At the PET-OMat-S (machine-learned potential) level, low-temperature Ir2LaSi2 shows a cell volume V of 177.5 Å³ and a number of formula units Z of 2.
At the r²SCAN+rVV10 level, Ba3AlHO4 (I4/mcm) shows a cell volume (36 atoms) of 591.1 Å³.